{"formula": "InS", "sg": "I4/mmm", "xc": "r2SCAN meta-GGA", "zz component of the In electric-field-gradient tensor in its principal axis system [×10²¹ V/m²]": -22.5, "In quadrupolar asymmetry parameter η_Q": 0.00, "In quadrupolar coupling constant C_Q (absolute value) [MHz]": 419, "position of the highest-frequency peak in the indium NQR spectrum [MHz]": 69.9, "zz component of the S electric-field-gradient tensor in its principal axis system [×10²¹ V/m²]": 2.59, "S quadrupolar asymmetry parameter η_Q": 0.00}
{"formula": "GaSiSe", "sg": "R-3m", "xc": "r2SCAN+rVV10", "elastic shear modulus [GPa]": 25.8, "modulus of elasticity [GPa]": 63.8, "ν": 0.24, "volumetric mass density [g/cm³]": 4.22, "K [GPa]": 34.9, "universal anisotropy index (5G_V/G_R + K_V/K_R − 6)": 2.4}
{"formula": "DyNaSe2", "sg": "R-3m", "xc": "HSE06 hybrid DFT", "remark": "4f levels left out", "calculated direct band gap [eV]": 3.65}
{"formula": "BO8Pb4V", "sg": "P21/c", "xc": "r2SCAN shifted to the HSE06 gap", "refractive index along c* at a wavelength of 589 nm": 2.24, "real part of the refractive index for E ∥ b at 589 nm": 2.28, "refractive index n_a at 589 nm": 2.29}
{"formula": "Ce2N3Rh", "sg": "Immm", "xc": "HSE06 hybrid DFT", "calculated electronic band gap [eV]": 0.00}
{"formula": "amorphous 51.2Ga2O3–29.5MgO–15.5ZnO–3.9In2O3 (mol%)", "xc": "r2SCAN+rVV10", "remark": "a learned potential made the glass", "gravimetric density [g/cm³]": 5.062, "modulus of elasticity [GPa]": 115.642, "mean number of nearest neighbours around a cation": 4.660, "mean bond length [Å]": 1.945, "formation energy E_f [eV atom⁻¹]": -2.108}
{"formula": "O14Ti11", "sg": "P-1", "xc": "r2SCAN+U", "d_NN(Ti–O) [Å]": 2.03}
{"formula": "F3TlZn", "sg": "Pm-3m", "xc": "DFT (PBEsol)", "highest Γ-point phonon frequency of the simulation cell [cm⁻¹]": 473.9}
{"formula": "Ag2AlBa", "sg": "R-3m", "xc": "r2SCAN meta-GGA", "d_NN(Ag–Al) [Å]": 2.71, "d_NN(Ba–Ag) [Å]": 3.39}
{"formula": "ZrO2", "sg": "Pnma", "xc": "r2SCAN meta-GGA", "d_NN(Zr–O) [Å]": 2.06}
{"formula": "Al8Cu4Sm", "sg": "I4/mmm", "xc": "r2SCAN meta-GGA", "B_0 [GPa]": 113}
{"formula": "AlPTeZn", "sg": "R3m", "xc": "r2SCAN meta-GGA", "lowest ω_opt(Γ) (< 0 if imaginary) [cm⁻¹]": 73.46, "lattice thermal conductivity at 300 K, averaged over x, y and z [W/(m·K)]": 22.74, "in-plane (⊥ c) lattice thermal conductivity at 300 K [W/(m·K)]": 25.66, "lattice thermal conductivity κ_L along c at 300 K [W/(m·K)]": 16.90, "κ_l,avg (300 K, no isotope scattering) [W/(m·K)]": 24.40}